Simulation summary

With r2SCAN, we obtain for La6SiN4 (Cmcm, #63) a mean Bader charge on lanthanum atoms of 1.52 e, a mean Bader charge on silicon atoms of -1.81 e and a mean Bader charge on nitrogen atoms of -1.83 e.
Calculations on SnPt4S10 (C2/m, #12) with r2SCAN+D3(BJ) yield a volume per atom of 19.8 Å³ per atom.
With HSE06+D3, we obtain for Cs6Sb2Se7 (P21, #4) a volume per atom of 39.6 Å³ per atom.
With r2SCAN, we obtain for B2AsP (I-42d) (at 300 K) a third-order force as a percentage of the second-order force for classical thermal displacements of 11, a Γ_4ph as a percentage of Γ_total for heat-carrying phonons of 3 and a wave-like tunneling share of κL in percent of 0.00.
With LDA (VWN), we obtain for ordered Au2AgZn0.5Cd0.5 (I4/mmm, #139) a computed electronic band gap of 0.00 eV.
With r2SCAN, we obtain for RbNpWO6 (Imma, #74) a volume per atom of 17.2 Å³ per atom.
With r2SCAN, we obtain for CaCo2As2 (I4/mmm, #139) a DOS at the Fermi level of 0.43 per eV per atom.
Calculations on Vac_Rh in Sr4RhTaO8 (Cmmm, #65) with r2SCAN with HSE06 band edges (remark: further charges may be stable) yield a zero-phonon line for electron capture in charge state -2 of 2.42 eV, an E_rel (e⁻ capture at q = -2) of 0.67 eV, a mean phonon energy ħω for electron capture at q = -2 of 73 meV, a S (Huang–Rhys, lower bound) for e⁻ capture at q = -2 of 9.1, a classical CC-diagram barrier to nonradiative electron trapping by a defect of charge -2 of 1.16 eV and a PL band maximum ħω_max for radiative capture of a CBM electron in charge state -2 of 1.76 eV.
Calculations on C5FeSe5 (C2/c, #15) (biaxially strained by +1% in the (100) plane) with DD-RSH-CAM yield a computed Eg^dir of 2.887 eV.
With r2SCAN+rVV10 with HSE06 band edges, we obtain for the P41212 tellurium dioxide (110)/C2/c lutetium niobate (010) interface a valence band lineup (TeO2 measured from LuNbO4) of 1.20 eV and a conduction band lineup (TeO2 measured from LuNbO4) of 0.12 eV.
With r2SCAN, we obtain for Ag8RuV7F48 (R-3, #148) a density of 4.14 g cm⁻³, an energy above the convex hull of competing phases of 0 meV/atom and an E_coh per atom of 4.10 eV per atom.
With r2SCAN with HSE06 band edges, we obtain for Ga_Li in ferroelectric LN (at the chemical potential limit most favorable to the defect) (remark: further charges may be stable) a formation energy with the Fermi level at midgap of -2.45 eV.
With r2SCAN, we obtain for SrAu6Si (R-3m, #166) a lightness in the CIE L*a*b* color space of 83, an a* coordinate in CIELAB color space of -1, a CIELAB b* of 4 and a C* of 4.
Calculations on BeCu2SnSe4 (Aem2, #39) with PET-OMat-S (machine-learned potential) yield a volume per atom of 22.3 Å³ per atom.
Calculations on ZnCd2Se3 (P3m1, #156) (-1% [0001] uniaxial strain) with PBEsol yield a lowest zone-center optical phonon frequency (negative if imaginary) of 22.69 cm⁻¹.
Calculations on TaNb2AlB8 (P6/mmm, #191) with r2SCAN yield an Im ε_inter at ħω = 0.5 eV of 64, an Im ε_inter at ħω = 0.75 eV of 52, an Im ε_inter at ħω = 1 eV of 37, an Im ε_inter at ħω = 1.25 eV of 33, an Im ε_inter at ħω = 1.5 eV of 28 and an Im ε_inter at ħω = 2 eV of 21.